Simulation summary

DFT (r2SCAN) predicts that SrLaAlTcO<sub>6</sub> (Pmma) has a crystallographic density D<sub>x</sub> of 6.34 g cm⁻³, an energy relative to the most stable decomposition products of 28 meV per atom, a cohesive energy of 6.26 eV per atom and a density of states at the Fermi level of 0.00 per eV per atom.
r2SCAN+rVV10 predicts that MgSb2SiTe6 (P-1) has a crystallographic density D<sub>x</sub> of 5.60 g cm⁻³, an energy relative to the most stable decomposition products of 38 meV per atom, a cohesive energy of 3.00 eV per atom and a density of states at the Fermi level of 0.41 per eV per atom.
r2SCAN+rVV10 gives Ta<sub>2</sub>NiTeSe<sub>4</sub> (Cmcm) a crystallographic density D<sub>x</sub> of 7.77 g cm⁻³, an energy relative to the most stable decomposition products of 19 meV per atom, a cohesive energy of 5.10 eV per atom and a density of states at the Fermi level of 0.23 per eV per atom.
r2SCAN+rVV10 predicts that Cs2Au3Sb3 (C2) has a crystallographic density D<sub>x</sub> of 7.53 g cm⁻³, an energy relative to the most stable decomposition products of 121 meV per atom and a cohesive energy of 2.96 eV per atom.